| Crystal | Space group | Method | Remark | Result |
|---|---|---|---|---|
| yttrium nickel telluride Y₁₂Ni₆Te | #204 | DFT-r2SCAN | - | CIELAB lightness L* 75; a* value 0.00; b* value -3; CIE 1976 a,b chroma 3 |
| Ba-Au-Al compound Ba₂Au₅Al | #107 | DFT-r2SCAN | - | electronic density of states N(EF) with SO coupling 0.39 per eV per atom |
| NiAs-type CrSe | P63/mmc | DFT-r2SCAN | - | modulus of rigidity 22 GPa; tensile modulus 61 GPa |
| Sr-Ir-Sn compound SrIrSn₃ | #107 | DFT-r2SCAN | - | electronic density of states N(EF) with SO coupling 0.35 per eV per atom |
| cesium strontium magnesium chloride Cs₃SrMg₂Cl₉ | #164 | r²SCAN+rVV10 | - | hole effective mass mh* in the (001) plane 2.3 m_e; hole effective mass along the c axis 2.7 m_e |
| magnesium cobalt manganese oxide MgCo₅MnO₁₂ | #1 | DFT-HSE06 | - | computed electronic band gap of a single layer 2.51 eV |
| Mo-Zn compound MoZn₆ | #225 | DFT-r2SCAN | - | bulk elastic modulus 109 GPa |
| PtCuAu2 | R3m | DFT-r2SCAN | - | platinum 5d density of states at the Fermi energy per eV per platinum atom 0.62; copper 3d density of states at the Fermi energy per eV per copper atom 0.13; gold 5d density of states at the Fermi energy per eV per gold atom 0.084 |
| magnesium mercury oxide MgHgO₂ | #166 | DFT-PBEsol | - | bulk elastic modulus 103 GPa |
| Sr₂CuO₂IBr | #107 | r²SCAN+rVV10 | - | energy offset ΔE to the next same-spin valence band 0.49 eV |
| Ca-Pt compound Ca₃Pt₂ | #148 | DFT-r2SCAN | - | calcium 3d density of states at the Fermi energy per eV per calcium atom 0.28; platinum 5d density of states at the Fermi energy per eV per platinum atom 0.10 |
| La4N2Te2Se | C2/m | r²SCAN + spin-orbit coupling | The undoped crystal's own electrons and holes change the coefficient by 10 μV/K or more up to 10¹⁸ per cm³ at 900 K, and the second set's often at heavier doping and lower temperature too. Those values hang on the gap, and on giving electrons and holes the same relaxation time. r2SCAN usually makes a gap too narrow. HSE06 gives these bands a gap of 1.21 eV | intrinsic σ/τ along the most conductive axis at 600 K 0.0016 ×10¹⁸ per Ω m s; intrinsic σ/τ along the most conductive axis at 900 K 0.061 ×10¹⁸ per Ω m s; undoped electrical conductivity normalised by relaxation time τ (second principal axis, 600 K) 0.0012 ×10¹⁸ per Ω m s; undoped electrical conductivity normalised by relaxation time τ (second principal axis, 900 K) 0.033 ×10¹⁸ per Ω m s; lowest principal conductivity over scattering time at 600 K without doping 0.00065 ×10¹⁸ per Ω m s; lowest principal conductivity over scattering time at 900 K without doping 0.017 ×10¹⁸ per Ω m s |
| Sc-Ni-Al compound Sc₂Ni₃Al | #194 | DFT-r2SCAN | - | R(450 nm) 56 %; R(550 nm) 61 %; R(633 nm) 62 %; R(650 nm) 61 % |
| gadolinium nickel manganese oxide Gd₂NiMnO₆ | #14 | r²SCAN+U | - | ρ 7.84 g/cm3; E_hull (compound itself excluded from the hull) -48 meV/atom |
| mercury cadmium sulfide Hg₄CdS₅ | #156 | r²SCAN+rVV10 | - | E above hull 36 meV/atom; cohesive energy 2.28 eV per atom; ρ 7.00 g/cm3; formation energy with SOC -0.323 eV per atom |
| rubidium chromium oxide Rb₂CrO₃ | #15 | r²SCAN+U | - | absolute value of eQV_zz/h at the chromium nucleus 18.5 MHz; highest pure quadrupole resonance frequency of chromium 9.48 MHz |